With DFT (r2SCAN), we obtain for MgCd<sub>2</sub>Te<sub>3</sub> (magnesium cadmium telluride) (Cmc2<sub>1</sub>) a volume of the unit cell of 834.7 Å³ and a number of atoms in the cell of 24.
Calculations on Ba<sub>3</sub>Cu<sub>5</sub>O<sub>10</sub> (barium copper oxide) (P-1) with DFT (r2SCAN) yield a volume of the unit cell of 277.7 Å³ and a number of atoms in the cell of 18.
With r²SCAN+rVV10, we obtain for Cs3NbTeS3 (R3m) a volume of the unit cell (hexagonal axes, Z = 3) of 921.6 Å³ and a volume per atom of 38.40 Å³.
With DFT (r2SCAN), we obtain for Li<sub>4</sub>TeO<sub>5</sub> (P-1) a volume of the unit cell of 182.2 Å³ and a number of atoms in the cell of 20.
With DFT (r2SCAN), we obtain for LaInGaAl2 (Cmcm) a volume of the unit cell of 446.6 Å³, a number of formula units Z of 4 and a volume per atom of 22.33 Å³.
With RPBE, we obtain for TaNbP<sub>2</sub> (tantalum niobium phosphide) (P-6m2) a volume of the unit cell of 64.69 Å³ and a number of formula units Z of 1.
With DFT (r2SCAN), we obtain for In<sub>3</sub>Sc<sub>3</sub>Sb<sub>2</sub>Te<sub>4</sub> (P-1) a volume of the unit cell of 352.1 Å³, a number of atoms in the cell of 12 and a volume per atom of 29.34 Å³.
With DFT (r2SCAN), we obtain for intermetallic Y<sub>4</sub>CoIrPd (P2/m) a volume of the unit cell of 311.9 Å³, a number of formula units Z of 2 and a volume per atom of 22.28 Å³.
Calculations on intermetallic LiCu<sub>3</sub> (Pm-3m) with DFT (r2SCAN) yield a volume of the unit cell of 46.12 Å³ and a number of formula units Z of 1.
Calculations on intermetallic ZrTi<sub>3</sub>Cu<sub>2</sub>Au<sub>6</sub> (I4mm) with PET-OMat-S (machine-learned potential) yield a volume of the unit cell of 403.1 Å³, a number of atoms in the cell of 24 and a volume per atom of 16.80 Å³.
Calculations on InAlP<sub>2</sub> (indium aluminum phosphide) (Pmc2<sub>1</sub>) with CHGNet 0.3.0 (machine-learned potential) yield a volume of the unit cell of 184.4 Å³, a number of atoms in the cell of 8 and a volume per atom of 23.05 Å³.
With DFT (PBEsol), we obtain for intermetallic Mn<sub>3</sub>Ga (Pm-3n) a volume of the unit cell (8 atoms) of 88.69 Å³.
Calculations on intermetallic Nb<sub>2</sub>NiPt (C2/m) with DFT (PBEsol) yield a volume of the unit cell (16 atoms) of 239.0 Å³.
Calculations on Ga<sub>2</sub>Sb<sub>2</sub>Se<sub>3</sub>Te<sub>3</sub> (P2/m) with DFT-LDA yield a volume of the unit cell (10 atoms) of 259.8 Å³.
Calculations on SnTiZrPb<sub>3</sub>O<sub>9</sub> (Cm) with LAK yield a volume of the unit cell of 424.1 Å³, a number of atoms in the cell of 30 and a volume per atom of 14.14 Å³.
With r²SCAN+rVV10, we obtain for Fe2Au5As3 (Pm) a volume of the unit cell (80 atoms) of 1284 Å³ and a volume per atom of 16.05 Å³.
Calculations on Sc<sub>2</sub>CS (R-3m) with PET-OMat-S (machine-learned potential) yield a volume of the unit cell (hexagonal axes) of 184.1 Å³ and a number of atoms in the cell of 12.
Calculations on AgFe4MnSe8 (F-43m) with DFT (r2SCAN) (remark: not the ground state) yield a volume of the unit cell (Z = 4) of 1175 Å³.
Calculations on AgF2 (P42/mnm) with DFT-LDA yield a volume of the unit cell (6 atoms) of 83.12 Å³ and a volume per atom of 13.85 Å³.
Calculations on Na<sub>2</sub>ReBr<sub>6</sub> (sodium rhenium bromide) (P2<sub>1</sub>/c) with r²SCAN+rVV10 yield a volume of the unit cell (Z = 2) of 489.2 Å³ and a volume per atom of 27.18 Å³.
With r²SCAN+rVV10, we obtain for BaPbO<sub>2</sub> (barium lead oxide) (C2/c) a volume of the unit cell of 312.6 Å³, a number of atoms in the cell of 16 and a volume per atom of 19.54 Å³.
Calculations on Hg<sub>3</sub>CdSe<sub>2</sub>Te<sub>2</sub> (Pm) with DFT (PBEsol) yield a volume of the unit cell of 252.9 Å³ and a number of formula units Z of 1.
Calculations on Cu<sub>4</sub>TiAs<sub>2</sub>P<sub>2</sub> (P-3m1) with r²SCAN+rVV10 yield a volume of the unit cell (Z = 4) of 554.4 Å³.
With SevenNet-0 (machine-learned potential), we obtain for Sn<sub>2</sub>Pb<sub>2</sub>Te<sub>3</sub>S (P4/mmm) a volume of the unit cell of 260.1 Å³ and a number of atoms in the cell of 8.
With PET-OMat-S (machine-learned potential), we obtain for intermetallic Fe<sub>6</sub>CuSn<sub>4</sub> (R-3m) a volume of the unit cell (hexagonal axes, 33 atoms) of 522.1 Å³ and a volume per atom of 15.82 Å³.
With revTPSS, we obtain for β-brass (ZnCu) (Pm-3m) a volume of the unit cell of 24.42 Å³, a number of atoms in the cell of 2 and a volume per atom of 12.21 Å³.
With PBE0, we obtain for SrLa<sub>2</sub>Ga<sub>2</sub>O<sub>7</sub> (strontium lanthanum gallium oxide) (I4/mmm) a volume of the unit cell (Z = 2) of 305.5 Å³.
Calculations on CaCd<sub>2</sub>ZnSe<sub>4</sub> (calcium cadmium zinc selenide) (R3m) with PET-MAD-S 1.6 (machine-learned potential) yield a volume of the unit cell (hexagonal axes) of 690.5 Å³, a number of formula units Z of 3 and a volume per atom of 28.77 Å³.
Calculations on α-CsCl (Pm-3m) with revPBE yield a volume of the unit cell (Z = 1) of 75.61 Å³.
With optB86b-vdW, we obtain for intermetallic TaZr<sub>2</sub> (I4/mmm) a volume of the unit cell of 126.5 Å³, a number of atoms in the cell of 6 and a volume per atom of 21.08 Å³.
With r²SCAN+rVV10, we obtain for LaSc26Bi13 (P4mm) a volume of the unit cell of 988.0 Å³ and a number of formula units Z of 1.
Calculations on intermetallic LiMgPtSn (F-43m) with DFT-LDA yield a volume of the unit cell of 256.3 Å³ and a number of formula units Z of 4.